{"compound": "Ca2BiTaO6", "space_group": "Pmm2", "method": "rev-vdW-DF2", "volume of the conventional unit cell (10 atoms) [Å³]": 164.9}
{"compound": "V4SiC2S", "space_group": "P-6m2", "method": "DFT-PBEsol", "unit cell volume (8 atoms) [Å³]": 87.71}
{"compound": "ZrMoC (zirconium molybdenum carbide)", "space_group": "P31m", "method": "DFT-PBEsol", "conventional cell volume (Z = 3) [Å³]": 126.4}
{"compound": "Ti3SiSe8", "space_group": "C2/m", "method": "DFT (LDA)", "unit cell volume (24 atoms) [Å³]": 495.3}
{"compound": "Ca2Os2Ge2C", "space_group": "C2/m", "method": "DFT-HSE06", "volume of the conventional unit cell [Å³]": 253.4, "number of atoms in the cell": 14}
{"compound": "Lu-Y-Pt-Pb compound Lu3Y2Pt2Pb", "space_group": "I-42m", "method": "DFT-r2SCAN", "unit cell volume [Å³]": 803.5, "number of formula units Z": 4}
{"compound": "Ca2MnF6 (calcium manganese fluoride)", "space_group": "P42/mnm", "method": "r²SCAN+U", "cell volume [Å³]": 268.4, "number of formula units Z": 2}
{"compound": "Ba2ScHfO6 (barium scandium hafnium oxide)", "space_group": "Fm-3m", "method": "DFT-r2SCAN", "unit cell volume (Z = 4) [Å³]": 585.2}